DFT results

r²SCAN predicts that Pb2YRuO6 (C2/m, no. 12) has a unit cell volume of 277.8 Å³ and a number of atoms in the cell of 20.

LDA gives RbHCl2 (I4/mcm, no. 140) a unit cell volume of 379.9 Å³ and a number of formula units Z of 4.

r²SCAN gives MoRhP2 (P6_3/mmc, no. 194) a unit cell volume of 115.6 Å³, a number of atoms in the cell of 8 and a volume per atom of 14.45 Å³.

GGA-PBE gives Ba3La3Rh11 (P3m1) a unit cell volume (Z = 1) of 360.1 Å³.